Computed values

Q: What does r2SCAN meta-GGA give for half-Heusler HfCoAs?
A: The net magnetization is 0.00 Bohr magnetons per atom.

Task: estimate the r²SCAN+U result for harmunite (CaFe2O4).
Answer: net magnetization 0.00 Bohr magnetons per atom

Q: What does MS-B86bl give for CrO (#131) (remark: not the ground state)?
A: The net magnetization is 1.71 Bohr magnetons per atom.

Task: estimate the r2SCAN meta-GGA result for La5Pt2In4 (#55).
Answer: net magnetization 0.03 Bohr magnetons per atom

Q: What does r2SCAN meta-GGA give for VBe8Sn7As16 (#82)?
A: The net magnetization is 0.00 Bohr magnetons per atom.

Q: What does r²SCAN+rVV10 give for TaMoS4 (#6)?
A: The net magnetization is 0.00 Bohr magnetons per atom.

Task: estimate the r²SCAN+U result for FeSeO4 (Pnma).
Answer: net magnetization 0.00 Bohr magnetons per atom

Task: estimate the r²SCAN+rVV10 result for ZnIrCl6 (#5).
Answer: net magnetization 0.12 Bohr magnetons per atom

Q: What does r2SCAN meta-GGA give for Ni2Pt (#12)?
A: The net magnetization is 0.66 Bohr magnetons per atom.

Q: What does DFT (PBEsol) give for BaAuNiF6 (#5) (remark: doubtful: the cells may be in different spin or electronic states, so their differences needn't come from the stated change)?
A: The net magnetization is 0.11 Bohr magnetons per atom.

Q: What does r²SCAN+U give for layered Li2MnO3 (C2/m)?
A: The net magnetization is 0.00 Bohr magnetons per atom.

Task: estimate the r²SCAN+rVV10 result for ordered InSb0.125As0.875 (#216).
Answer: net magnetization 0.00 Bohr magnetons per atom

Task: estimate the r²SCAN+U result for Sr3MnSi2O8 (#164).
Answer: net magnetization 0.00 Bohr magnetons per atom

Task: estimate the r²SCAN+U result for Co15O28 (#2).
Answer: net magnetization 0.00 Bohr magnetons per atom

Q: What does r²SCANh give for BiCu15CdZn8Ge7S32 (#1)?
A: The net magnetization is 0.00 Bohr magnetons per atom.

Task: estimate the r²SCAN+U result for Li5Ni5Sn2O12 (#5).
Answer: net magnetization 0.00 Bohr magnetons per atom